Simulation summary

According to HSE06, FrHCl<sub>2</sub> (Immm, orthorhombic) has a calculated band gap of 6.33 eV.
According to r²SCAN+rVV10, Al<sub>3</sub>NTe<sub>3</sub> (P-1, triclinic) has a calculated band gap of 1.82 eV.